Within LC-ωPBE, Cu2CdSiSe4 (space group I-42m) is found to have a cell volume (16 atoms) of 348.2 Å³.

Within r2SCAN+rVV10, krutaite (CuSe₂) is found to have a cell volume (12 atoms) of 226.8 Å³.

AlInSb₂ (space group Ima2) was studied in PET-MAD-S 1.6 (machine-learned potential), where its cell volume equals 1028 Å³, its number of formula units Z equals 8 and its volume per atom equals 32.13 Å³.

AlB₄O₆N (space group F4̄3m) was studied in DFT-PBE, where its cell volume equals 369.1 Å³ and its number of atoms in the cell equals 48.